First-principles data

LDA run on La2W4PbSiGe2C2 [I4mm] (remark: doubtful: it includes the strain energy of another functional's geometry) finished: formation energy = -0.24 eV atom⁻¹
r2SCAN run on CsH2PO4 [P21/c] finished: formation energy = -1.96 eV atom⁻¹; vs experiment: CsH2PO4 (P21/m): formation enthalpy = -374 kcal/mol (298 K)